Computed values

[PET-OMat-S (machine-learned potential)] La2AuCu2 in P4/mbm, neutral Au vacancy, 30-atom cell, from the pure elements: formation energy = 2.13 eV
[r2SCAN] Y2PbO5 in Pbam, No. 55: electron density of states mass = 0.33 m_e, effective density of conduction states at 300 K = 4.8e+18 per cm³, distance to the next conduction band = 1.64 eV, hole mass = 3.3 m_e, hole density of states mass = 5.4 m_e, effective density of valence states at 300 K = 3.1e+20 per cm³
[r2SCAN+rVV10 shifted to the HSE06 gap] Sr2Cu2NpSe5 in C2/m: calculated onset above band gap = 0.12 eV, onset of direct absorption at 10 per μm = 1.87 eV, direct absorption at 589 nm = 12 per μm, efficiency of an ideal solar cell 0.5 μm thick by direct absorption = 29.6 %
[r2SCAN with HSE06 band edges] Al4SiO8 in C2/m, No. 12, O-site vacancy, Wyckoff 4i, x = 0.36, y = 0, z = 0.54, growth conditions giving the defect its lowest formation energy (remark: further charges may be stable): formation energy with Fermi level at valence band top (charge +2) = -4.50 eV, formation energy with Fermi level at valence band top (charge +1) = -0.59 eV, formation energy with Fermi level at valence band top (charge 0) = 2.76 eV